First-principles data

film of fcc Pt (111) on rutile IrO2 (110), lattice match 3 by r2SCAN+rVV10 -> work of separation 2.21 J/m², shortest distance across 2.02 Å, contact potential -0.198 eV
film of trigonal BaSb2O6 (10-11) on cubic Si (110), lattice match 2 by r2SCAN+rVV10 -> work of separation 2.03 J/m², shortest distance across 1.63 Å, interface dipole -0.718 eV